Calculated properties

crystal; symmetry; method; result
Sr3PbNiO6; R-3c; r2SCAN+U; "cell volume (hexagonal axes) 928.6 Å³; number of atoms in the cell 66; volume per atom 14.07 Å³"
Al5P2As3; R3m; DFT (PBE); "unit cell volume (hexagonal axes) 672.8 Å³; number of formula units Z 3"
K3Ac3SnS8; R-3m; r2SCAN+rVV10; "conventional cell volume (hexagonal axes) 1404 Å³; number of formula units Z 3"
GaAl6As7; R3m; GFN1-xTB (tight binding); "volume of the conventional unit cell (hexagonal axes, Z = 3) 924.4 Å³; volume per atom 22.01 Å³"
Mg2GdAg; I4/mmm; r2SCAN meta-GGA; "cell volume V 176.0 Å³; number of formula units Z 2"
Mg2HgSSe2; P3m1; N12; "volume of the conventional unit cell (Z = 1) 153.6 Å³; volume per atom 25.60 Å³"
RbNaCdF6; P312; PET-MAD-S 1.6 (machine-learned potential); "unit cell volume 172.4 Å³; number of formula units Z 1"
LiMoOsIn; F-43m; r2SCAN+SOC; "unit-cell volume 243.7 Å³; number of atoms in the cell 16"